{"compound": "PtSiS", "space_group": "Pca21", "system": "at 10 GPa", "method": "r²SCAN", "softest optical mode frequency at q = 0 (negative if unstable) [cm-1]": 125.1, "mean electronic dielectric constant ε∞": 13.01, "directionally averaged long-wavelength refractive index": 3.607}
{"compound": "L10 AuCu", "space_group": "P4/mmm", "method": "r²SCAN", "softest optical mode frequency at q = 0 (negative if unstable) [cm-1]": 142.9}
{"compound": "AlInGa2S4Se2", "space_group": "P1, no. 1", "system": "+2.4% axial strain along [010] at fixed cross-section", "method": "r²SCAN", "softest optical mode frequency at q = 0 (negative if unstable) [cm-1]": 46.93}
{"compound": "Hf2TiZr6Ag3", "space_group": "Cmmm, no. 65", "system": "(001) plane strained biaxially by +3%", "method": "r²SCAN", "softest optical mode frequency at q = 0 (negative if unstable) [cm-1]": 71.29}
{"compound": "MgZnSe2", "space_group": "Pmma, no. 51", "method": "PET-MAD-S 1.6 (machine-learned potential)", "softest optical mode frequency at q = 0 (negative if unstable) [cm-1]": 35.72, "orientation-averaged phonon thermal conductivity at 300 K [W/m·K]": 3.683, "average lattice thermal conductivity of the isotopically pure crystal at 300 K [W/m·K]": 3.766}
{"compound": "NbTaAl", "space_group": "Imma, no. 74", "method": "r²SCAN", "softest optical mode frequency at q = 0 (negative if unstable) [cm-1]": 56.14}
{"compound": "La2Rh6BC", "space_group": "Fm-3m, no. 225", "system": "lattice parameters set to Sm2Rh6BC values", "method": "r²SCAN", "softest optical mode frequency at q = 0 (negative if unstable) [cm-1]": 79.07}
{"compound": "bismuth chromite", "space_group": "R-3c, no. 167", "method": "PET-OMat-S (machine-learned potential)", "remark": "not the ground state", "softest optical mode frequency at q = 0 (negative if unstable) [cm-1]": -134.4}
{"compound": "CeCoGe3", "space_group": "I4mm", "system": "+1% uniaxial strain along [100], other dimensions held", "method": "GGA-PBEsol", "softest optical mode frequency at q = 0 (negative if unstable) [cm-1]": 106.6}
{"compound": "SnIn4Te7", "space_group": "P-3m1, no. 164", "system": "lattice parameters set to SnSb4Te7 values", "method": "rVV10", "softest optical mode frequency at q = 0 (negative if unstable) [cm-1]": -44.10}
{"compound": "CoPt3Si8", "space_group": "Cmmm", "method": "HSE06", "softest optical mode frequency at q = 0 (negative if unstable) [cm-1]": 60.74}
{"compound": "CsRhF6", "space_group": "R-3, no. 148", "method": "r²SCAN", "softest optical mode frequency at q = 0 (negative if unstable) [cm-1]": -428.0}
{"compound": "Mn4ZnAl", "space_group": "Cmmm, no. 65", "method": "r²SCAN", "softest optical mode frequency at q = 0 (negative if unstable) [cm-1]": 191.3}
{"compound": "M-yttrium tantalate", "system": "under 3 GPa pressure", "method": "MACE-MPA-0 (machine-learned potential)", "softest optical mode frequency at q = 0 (negative if unstable) [cm-1]": 110.6}
{"compound": "Ca2PdCuP2", "space_group": "P-6m2, no. 187", "method": "GGA-PBEsol", "softest optical mode frequency at q = 0 (negative if unstable) [cm-1]": 86.47}
{"compound": "AuCuIn4", "space_group": "P4/mmm, no. 123", "system": "(110) in-plane biaxial strain of +1%, no out-of-plane cell relaxation", "method": "PET-MAD-S 1.6 (machine-learned potential)", "softest optical mode frequency at q = 0 (negative if unstable) [cm-1]": 54.48}